Calculations on LuScAl₄S₈ [C2/m, no. 12] with HSE06 yield a unit-cell volume of 548.6 Å³, a number of atoms in the cell of 28 and a volume per atom of 19.59 Å³.
With PET-OMAD-S (machine-learned potential), we obtain for Ti4PdPt3SnSi3 [R3m] a unit-cell volume (hexagonal axes, Z = 3) of 620.8 Å³.
With PET-OMat-S (machine-learned potential), we obtain for NiPtAl₂ [Fm-3m, no. 225] a unit-cell volume of 215.4 Å³ and a number of atoms in the cell of 16.
With r²SCAN, we obtain for NaKCl₂ [P4/mmm, no. 123] a unit-cell volume of 108.6 Å³, a number of formula units Z of 1 and a volume per atom of 27.16 Å³.
With r²SCAN, we obtain for thiogallate-type cadmium aluminum selenide a unit-cell volume (14 atoms) of 364.6 Å³.
Calculations on AlTh3Br3 [Pm-3m] with PBEsol yield a unit-cell volume (Z = 1) of 209.5 Å³ and a volume per atom of 29.93 Å³.
Calculations on Ru3OsSi4 [R-3m] with r²SCAN yield a unit-cell volume (hexagonal axes, 24 atoms) of 298.6 Å³.
With SevenNet-0 (machine-learned potential), we obtain for Ba2HfZrO6 [Fm-3m] a unit-cell volume of 604.5 Å³ and a number of formula units Z of 4.
With revTPSS, we obtain for W2C [P-31m] a unit-cell volume of 110.8 Å³ and a number of formula units Z of 3.
With BEEF-vdW, we obtain for 2H-vanadium diselenide a unit-cell volume of 134.5 Å³ and a number of formula units Z of 2.
Calculations on CsInSb [C2/m, no. 12] with r²SCAN+rVV10 yield a unit-cell volume of 448.8 Å³ and a number of formula units Z of 4.
With r²SCAN, we obtain for ScAg₂Al [Fm-3m, no. 225] a unit-cell volume (16 atoms) of 282.2 Å³ and a volume per atom of 17.64 Å³.
With PET-OMat-S (machine-learned potential), we obtain for CoIn₂TiN₄ [P-6m2, no. 187] a unit-cell volume (Z = 1) of 107.5 Å³.
With r²SCAN+rVV10, we obtain for SrYAuSe₃ [Pnma, no. 62] a unit-cell volume of 600.7 Å³ and a number of formula units Z of 4.
Calculations on B2 CuZn with r²SCAN yield a unit-cell volume (2 atoms) of 24.86 Å³.
With MACE-MPA-0 (machine-learned potential), we obtain for SrAg₂Al₂ [I4/mmm, no. 139] a unit-cell volume of 224.3 Å³ and a number of atoms in the cell of 10.